Y3LaSe6 in P21/m (at a temperature of 300 K) was studied in r²SCAN+rVV10, where its 50% thermal conductivity accumulation frequency equals 45 cm^-1 and its 90% thermal conductivity accumulation frequency equals 114 cm^-1.

ordered Ga0.5Al1.5O3 in R-3 (at a temperature of 300 K) was studied in r2SCAN, where its 50% thermal conductivity accumulation frequency equals 113 cm^-1 and its 90% thermal conductivity accumulation frequency equals 299 cm^-1.

Within r²SCAN+rVV10, GaAgSiSe4 in I-4 (at a temperature of 600 K) is found to have a 50% thermal conductivity accumulation frequency of 26 cm^-1 and a 90% thermal conductivity accumulation frequency of 76 cm^-1.

Within r2SCAN, GdAlO3 (gadolinium aluminate) in R-3c (at a temperature of 600 K) is found to have a 50% thermal conductivity accumulation frequency of 235 cm^-1 and a 90% thermal conductivity accumulation frequency of 578 cm^-1.

AlCa3N3 in Cmce (at a temperature of 300 K) was studied in r2SCAN, where its 50% thermal conductivity accumulation frequency equals 73 cm^-1 and its 90% thermal conductivity accumulation frequency equals 208 cm^-1.

InSbTe2 in R3m (at a temperature of 300 K) was studied in r²SCAN+rVV10, where its 50% thermal conductivity accumulation frequency equals 32 cm^-1 and its 90% thermal conductivity accumulation frequency equals 106 cm^-1.

Al4HfC4 in P-3m1 (at a temperature of 300 K) was studied in r2SCAN, where its 50% thermal conductivity accumulation frequency equals 148 cm^-1 and its 90% thermal conductivity accumulation frequency equals 376 cm^-1.

Within r²SCAN+rVV10, HfPbS3 in Pnma (at a temperature of 600 K) is found to have a 50% thermal conductivity accumulation frequency of 31 cm^-1 and a 90% thermal conductivity accumulation frequency of 127 cm^-1.

Within r2SCAN, ordered In1.5Ga0.5O3 in R-3 (at a temperature of 600 K) is found to have a 50% thermal conductivity accumulation frequency of 60 cm^-1 and a 90% thermal conductivity accumulation frequency of 139 cm^-1.

Within r²SCAN+U, VMnLiF6 in P42nm (at a temperature of 300 K) is found to have a 50% thermal conductivity accumulation frequency of 65 cm^-1 and a 90% thermal conductivity accumulation frequency of 187 cm^-1.

IrLaSr2O6 in R-3 (at a temperature of 300 K) was studied in r2SCAN, where its 50% thermal conductivity accumulation frequency equals 56 cm^-1 and its 90% thermal conductivity accumulation frequency equals 269 cm^-1.

Within r2SCAN, Cu3Ce3Sb4 in I-43d (at a temperature of 600 K) is found to have a 50% thermal conductivity accumulation frequency of 47 cm^-1 and a 90% thermal conductivity accumulation frequency of 111 cm^-1.

MoGaMgO4 in Imma (at a temperature of 300 K) was studied in r²SCAN+U, where its 50% thermal conductivity accumulation frequency equals 77 cm^-1 and its 90% thermal conductivity accumulation frequency equals 165 cm^-1.

ZnSnP2O7 in P-1 (at 300 K) was studied in r2SCAN, where its 50% thermal conductivity accumulation frequency equals 37 cm^-1 and its 90% thermal conductivity accumulation frequency equals 226 cm^-1.

Within r2SCAN, GdSF in P4/nmm (at 600 K) is found to have a 50% thermal conductivity accumulation frequency of 66 cm^-1 and a 90% thermal conductivity accumulation frequency of 212 cm^-1.

Within r2SCAN, ZrSr2O4 in Pbam (at a temperature of 600 K) is found to have a 50% thermal conductivity accumulation frequency of 71 cm^-1 and a 90% thermal conductivity accumulation frequency of 234 cm^-1.